Computed values

## orthorhombic Cu₆InAl₆ in Immm, orthorhombic
r2SCAN results
NN Cu–Cu separation: 2.50 Å
NN Cu–Al separation: 2.51 Å
NN Al–Al separation: 2.60 Å
NN In–Al separation: 2.94 Å

## CsCaIBr2 in I4/mcm
r²SCAN+rVV10 results
EFG tensor eigenvalue V_zz for Cs: -1.93 ×10²¹ V/m²
cesium electric field gradient (EFG) asymmetry parameter: 0.00
absolute value of the nuclear quadrupole coupling constant of cesium: 0.160 MHz
frequency of the uppermost Cs NQR line: 0.034 MHz
EFG tensor eigenvalue V_zz for Ca: 1.45 ×10²¹ V/m²
calcium electric field gradient (EFG) asymmetry parameter: 0.00

## AgRuVO6 in C2/c
r2SCAN results
ΔH_f: -1.37 eV atom⁻¹

## tetragonal V₇Pd in I4/mmm, tetragonal, point defect Au_Pd, 1/4 substitution
HSE06 results
energy of substitution: 0.59 eV

## amorphous Al60Y26Si14 oxynitride with 32% N
r²SCAN+rVV10 results
remark: a learned potential made the glass; this method failed its lab check; its conductivities tend to be low
κ_AF at 100 K: 0.441 W m⁻¹ K⁻¹
κ_AF at 150 K: 0.661 W m⁻¹ K⁻¹
κ_AF at 200 K: 0.825 W m⁻¹ K⁻¹
κ_AF at 250 K: 0.944 W m⁻¹ K⁻¹
κ_AF at 400 K: 1.14 W m⁻¹ K⁻¹
κ_AF at 500 K: 1.21 W m⁻¹ K⁻¹

## olivine-type CaMgGeO₄
r2SCAN results
directionally averaged linear thermal expansion coefficient α_L at 100 K: 3.2 ppm/K
directionally averaged linear thermal expansion coefficient α_L at 200 K: 7.4 ppm/K
directionally averaged linear thermal expansion coefficient α_L at 300 K: 9.4 ppm/K
directionally averaged linear thermal expansion coefficient α_L at 400 K: 10.3 ppm/K
directionally averaged linear thermal expansion coefficient α_L at 500 K: 10.8 ppm/K
directionally averaged linear thermal expansion coefficient α_L at 700 K: 11.3 ppm/K

## Nb2PTe2 in R-3m
r²SCAN+rVV10 results
bulk elastic modulus: 46 GPa

## Ti2Zn3 in P4/m
r2SCAN results
net spin moment: 0.00 μ_B/atom

## (221)-oriented monoclinic Cu₂ZnSiSe₃S surface in Cm, monoclinic
r2SCAN results
surface energy per unit area: 0.47 J/m²

## monoclinic Ca₃Mg₇Zn₄ in C2/m, monoclinic, point defect Cd_Mg (3-fold site), 1/21 substitution
PBEsol+D3(BJ) results
remark: doubtful: it includes the strain energy of another functional's geometry
energy of substitution: -0.29 eV

## tetragonal Co₂Ni₃Ag in P4/mmm, tetragonal, (001) plane strained biaxially by +1.5%, remaining dimensions unchanged
rVV10 results
net spin moment: 0.88 μ_B/atom

## InGaN2 in I-42d, electrons
r²SCAN + SOC results
remark: The undoped crystal's own electrons and holes change the coefficient by 10 μV/K or more up to 10¹⁸ per cm³ at 900 K, and the second set's often at heavier doping and lower temperature too. Those values hang on the gap, and on giving electrons and holes the same relaxation time. r2SCAN usually makes a gap too narrow. HSE06 gives these bands a gap of 1.50 eV
thermopower at 300 K for a doping level of 1e+18 cm⁻³: -193 uV/K
thermopower at 300 K for a doping level of 1e+19 cm⁻³: -64 uV/K

## MgIn2 in P2/m
r2SCAN results
imaginary part of the interband dielectric function at 3 eV: 4.9
imaginary part of the interband dielectric function at 5 eV: 1.0

## ScZr2Ru3 in P4/mmm, (103) surface, ending in ScZr2Ru3 over ScZr2Ru3
r2SCAN results
direction-averaged surface stress (tensile positive): 2.2 N/m

## (101̄1)-oriented trigonal SrBi₂O₆ surface in P3̄1m, trigonal
r2SCAN results
surface energy per unit area: 0.78 J/m²

## pyrochlore Y2Ge2O7 in Fd-3m, O vacancy, site 48f at 0.42 0.12 0.12, in the growth that favours it most
r²SCAN with HSE06 band edges results
remark: further charges may be stable
formation energy with the Fermi level at midgap: 0.72 eV

## triclinic Pb₃Si₂B₆O₁₆ in P1̄, triclinic
r2SCAN results
NN B–O separation: 1.36 Å
NN Si–O separation: 1.62 Å
NN Pb–O separation: 2.50 Å

## (111̄)-oriented monoclinic Na₂SnSe₃ surface in Cc, monoclinic
r²SCAN+rVV10 results
surface energy per unit area: 0.37 J/m²

## InSn4Bi in C2/m
r2SCAN results
real part of the relative permittivity at 633 nm: -30
absorptive part ε_2 of the complex permittivity for 633 nm light: 31

## monoclinic Cs₂Cd₂OSe₂ in C2/m, monoclinic
PBEsol results
calculated electronic band gap: 1.50 eV

## AlN, Hf_Al–Hᵢ complex
HSE06 results
metastable trap level E_t − E_v (2+/1+): 3.43 eV
metastable trap depth E_c − E_t (2+/1+): 2.17 eV
metastable trap level E_t − E_v (1+/0): 1.34 eV
metastable trap depth E_c − E_t (1+/0): 4.26 eV

## tetragonal Ta₂RuPtSn₂ in I4̄2d, tetragonal, point defect V_Sn, optimal growth conditions for forming the defect
r²SCAN with HSE06 band edges results
remark: further charges may be stable
formation energy with the Fermi level at midgap: 4.50 eV

## Hf4ZrTiS2Se10 in P1, +2% biaxial strain in the (001) plane
MACE-MPA-0+D3(BJ) (machine-learned potential) results
strain energy per atom: 4.931 meV atom⁻¹
direction-averaged in-plane stress σ_ip (positive for tension): 1.593 GPa

## kappa-Al₂O₃, point defect V_Al, 4a position with (x, y, z) = (0.18, 0.35, 0.2)
r²SCAN with HSE06 band edges results
ZPL (e⁻ capture at q = -2): 4.26 eV
relaxation energy for electron capture in charge state -2: 1.53 eV
average phonon energy ⟨ħω⟩ for electron trapping at a defect of charge -2: 74 meV
Huang–Rhys factor S (lower bound, electron capture, q = -2): 20.6
classical barrier for nonradiative electron capture in the -2 charge state: 1.21 eV
peak emission energy E_em for electron capture at charge -2 (if radiative): 2.73 eV

## monoclinic ordered ZnSnAs₁.₅P₀.₅ in C2, monoclinic, point defect O_As, 4c site (0.25, 0.74, 0.78), most favorable growth conditions for this defect
r²SCAN+rVV10 with HSE06 band edges results
remark: further charges may be stable
formation energy E_f of the defect with charge +1 for a Fermi level at the top of the valence band: 1.68 eV
formation energy E_f of the defect with charge 0 for a Fermi level at the top of the valence band: 2.13 eV
formation energy E_f of the defect with charge -1 for a Fermi level at the top of the valence band: 2.56 eV
formation energy E_f of the defect with charge -2 for a Fermi level at the top of the valence band: 4.01 eV
formation energy E_f of the defect with charge -3 for a Fermi level at the top of the valence band: 5.48 eV

## tetragonal ordered CdTe₀.₅Se₀.₂₅S₀.₂₅ in I4̄2m, tetragonal, point defect Hᵢ, optimal growth conditions for forming the defect
r²SCAN+rVV10 with HSE06 band edges results
remark: further charges may be stable
formation energy E_f of the defect with charge +1 for a Fermi level at the top of the valence band: 0.51 eV
formation energy E_f of the defect with charge -1 for a Fermi level at the top of the valence band: 3.11 eV

## cubic VCrIrSi in F4̄3m, cubic
r2SCAN results
net spin moment: 0.00 μ_B/atom

## Hf4Ti2SiGe3 in Amm2, +2.4% uniaxial strain along [100]
PBEsol results
calculated electronic band gap: 0.00 eV

## I-42d AgInTe2(110) on Cm B4C(010)
r²SCAN+rVV10 results
shortest interatomic distance across the interface: 2.17 Å
potential step due to the interface dipole: 0.41 eV

## triclinic ZnAl₂Te₃Se in P1, triclinic
r2SCAN results
remark: signs depend on the cell's orientation
SHG tensor component d16: -2.11 pm/V
SHG tensor component d13: 2.03 pm/V
SHG tensor component d33: 1.91 pm/V
SHG tensor component d11: 1.76 pm/V

## chalcopyrite ZnSiAs₂, point defect Si_Zn, optimal growth conditions for forming the defect
r²SCAN with HSE06 band edges results
formation energy E_f of the defect with charge +2 for a Fermi level at the top of the valence band: -0.09 eV
formation energy E_f of the defect with charge +1 for a Fermi level at the top of the valence band: 0.91 eV
formation energy E_f of the defect with charge 0 for a Fermi level at the top of the valence band: 2.18 eV
formation energy E_f of the defect with charge -1 for a Fermi level at the top of the valence band: 4.13 eV
formation energy E_f of the defect with charge -2 for a Fermi level at the top of the valence band: 5.83 eV

## trigonal LaScPd₂Ge₂ in P3̄m1, trigonal
r2SCAN results
La 5d contribution to N(E_F) in states per eV per La atom: 0.50
La 4f contribution to N(E_F) in states per eV per La atom: 0.072
Sc 3d contribution to N(E_F) in states per eV per Sc atom: 0.34
Pd 4d contribution to N(E_F) in states per eV per Pd atom: 0.19
Ge 4s contribution to N(E_F) in states per eV per Ge atom: 0.011
Ge 4p contribution to N(E_F) in states per eV per Ge atom: 0.35